When HgAsO3 (P-31m, no. 162) is calculated with DFT-r2SCAN, the As–O nearest-neighbor distance is 1.84 Å and the Hg–O nearest-neighbor distance is 2.40 Å.
We ran r²SCAN+rVV10 on BaAu2Bi4 (Cmmm) and found that its smallest gold–gold separation d_min is 2.71 Å, its Au–Bi nearest-neighbor distance is 2.95 Å and its Ba–Au nearest-neighbor distance is 3.58 Å.
We ran DFT-r2SCAN on Fe3Pt2 (P4/mmm) and found that its smallest iron–iron separation d_min is 2.49 Å and its Fe–Pt nearest-neighbor distance is 2.63 Å.
We ran r²SCAN+rVV10 on C18H24CuN2O16S2 (P-1) and found that its Cu–O nearest-neighbor distance is 1.97 Å.
We ran DFT-r2SCAN on SrMgZn2Al2 (P-3m1) and found that its Zn–Al nearest-neighbor distance is 2.56 Å, its Mg–Al nearest-neighbor distance is 2.96 Å and its Sr–Zn nearest-neighbor distance is 3.42 Å.
When AgAuSe4 (P21/m) is calculated with r²SCAN+rVV10, the smallest selenium–selenium separation d_min is 2.40 Å, the Au–Se nearest-neighbor distance is 2.49 Å and the Ag–Se nearest-neighbor distance is 2.59 Å.
We ran DFT-r2SCAN on TaO (Pm-3m, no. 221) and found that its Ta–O nearest-neighbor distance is 2.10 Å.
When Ti3Cu5 (Fmmm) is calculated with DFT-r2SCAN, the smallest copper–copper separation d_min is 2.57 Å and the Ti–Cu nearest-neighbor distance is 2.57 Å.
We ran r²SCAN+rVV10 on Zr2ScSr3As6 (C2/m, no. 12) and found that its Zr–As nearest-neighbor distance is 2.76 Å, its Sc–As nearest-neighbor distance is 2.78 Å and its Sr–As nearest-neighbor distance is 3.08 Å.
We ran DFT-r2SCAN on Cr2CoRh (Pmmm) and found that its smallest chromium–chromium separation d_min is 2.57 Å, its Cr–Co nearest-neighbor distance is 2.58 Å and its Cr–Rh nearest-neighbor distance is 2.64 Å.
When NiFrI3 (P6_3/mmc, no. 194) is calculated with r²SCAN+U+rVV10, the Ni–I nearest-neighbor distance is 2.78 Å and the Fr–I nearest-neighbor distance is 4.03 Å.
We ran DFT-r2SCAN on Tl2MoO4 (C2) and found that its Mo–O nearest-neighbor distance is 1.77 Å and its Tl–O nearest-neighbor distance is 2.53 Å.